Calculated properties

At the r²SCAN level, Mo₃Ti₂Si₃ (Ibam) shows a DOS at EF of 0.55 per eV per atom.
According to r2SCAN+rVV10, Ba3Te2Se (Immm) has an electron effective mass me* along the b direction of 0.36 m0, an electron effective mass along the a axis of 0.42 m0 and a c-axis electron effective mass of 0.44 m0.